When SnSiO4 in No. 65 is calculated with CHGNet 0.3.0 (machine-learned potential), the cell volume V is 121.8 Å³, the number of formula units Z is 2 and the volume per atom is 10.15 Å³.
When BeHgS2 in No. 115 is calculated with revPBE+D3(BJ), the cell volume V (4 atoms) is 75.52 Å³.
When NbSeS in Pm is calculated with r²SCAN, the cell volume V (6 atoms) is 132.5 Å³.
We ran r²SCAN on Sn3S13 in No. 8 and found that its cell volume V (Z = 2) is 838.1 Å³.
We ran rVV10 on ordered GeS0.5Se0.5Te in No. 156 and found that its cell volume V is 308.6 Å³ and its number of atoms in the cell is 12.
We ran PET-OMAD-S (machine-learned potential) on LiAu3 in No. 221 and found that its cell volume V is 63.10 Å³ and its number of formula units Z is 1.
When Tl2PrYSe4 in No. 10 is calculated with r2SCAN+rVV10, the cell volume V is 237.8 Å³, the number of formula units Z is 1 and the volume per atom is 29.72 Å³.
We ran PET-OMAD-S (machine-learned potential) on Cr3Si-type Nb3Al and found that its cell volume V is 136.3 Å³ and its number of atoms in the cell is 8.
When ordered Cd0.5Hg0.25Zn0.25Se in No. 156 is calculated with r²SCAN, the cell volume V is 220.1 Å³, the number of atoms in the cell is 8 and the volume per atom is 27.51 Å³.
We ran HSE12s on ScPdCuSn in No. 216 and found that its cell volume V (16 atoms) is 272.4 Å³.
When PtCu in No. 221 is calculated with HSE, the cell volume V (2 atoms) is 27.03 Å³ and the volume per atom is 13.52 Å³.
When BiTiO3Br in No. 12 is calculated with optB86b-vdW, the cell volume V (24 atoms) is 409.7 Å³.
We ran r2SCAN+D3(BJ) on CaSnSi2O7 in C2 and found that its cell volume V (22 atoms) is 262.2 Å³.
When ZnCrSi in No. 5 is calculated with GGA-PBEsol, the cell volume V is 225.3 Å³, the number of formula units Z is 6 and the volume per atom is 12.52 Å³.
When MgZnBe2Te4 in I-4 is calculated with r2SCAN+rVV10, the cell volume V is 420.3 Å³ and the number of formula units Z is 2.
When ZnNiZrO5 in No. 55 is calculated with r2SCAN+U, the cell volume V is 322.2 Å³, the number of atoms in the cell is 32 and the volume per atom is 10.07 Å³.
When LaFeTcO6 in No. 1 is calculated with r²SCAN, the cell volume V (9 atoms) is 113.7 Å³.
We ran r²SCAN on cubic Sr2Si and found that its cell volume V is 443.4 Å³ and its number of atoms in the cell is 12.
When La6Ge2I5Br2 in No. 12 is calculated with r2SCAN+rVV10, the cell volume V is 1096 Å³ and the number of formula units Z is 2.
We ran GGA-PBEsol on La2YLuO6 in No. 156 and found that its cell volume V (Z = 1) is 144.6 Å³.
When spinel ZnCo2S4 is calculated with RPBE, the cell volume V is 919.3 Å³ and the number of atoms in the cell is 56.
When YbGeTe3 in P-31m is calculated with r2SCAN+rVV10, the cell volume V (10 atoms) is 324.9 Å³ and the volume per atom is 32.49 Å³.
We ran r²SCAN on SmHgIn6 in P4/mmm and found that its cell volume V is 408.5 Å³ and its number of atoms in the cell is 16.
We ran SevenNet-l3i5+D3(BJ) (machine-learned potential) on AsOF in No. 2 and found that its cell volume V is 94.66 Å³ and its number of formula units Z is 2.
When CrB-type ScSi in Cmcm is calculated with r²SCAN, the cell volume V (8 atoms) is 144.7 Å³ and the volume per atom is 18.08 Å³.
When MoP2 in No. 12 is calculated with GGA-PBEsol, the cell volume V (12 atoms) is 171.9 Å³ and the volume per atom is 14.32 Å³.
When TaMo2C2 in No. 62 is calculated with r²SCAN, the cell volume V (40 atoms) is 477.2 Å³.
When Mn3Pb in No. 225 is calculated with HSE (remark: not the ground state), the cell volume V is 321.4 Å³ and the number of atoms in the cell is 16.
We ran r²SCAN on Co2Rh3Pt2 in C2/m and found that its cell volume V is 190.5 Å³, its number of formula units Z is 2 and its volume per atom is 13.61 Å³.
We ran GGA-PBEsol on SnZnO2 in No. 160 and found that its cell volume V (hexagonal axes, Z = 6) is 345.9 Å³.
We ran r2SCAN+rVV10 on Re2PCl13 in P21/m and found that its cell volume V (Z = 2) is 821.4 Å³.
We ran GGA-PBEsol on Fe3PdB2 in No. 42 and found that its cell volume V (Z = 4) is 228.5 Å³.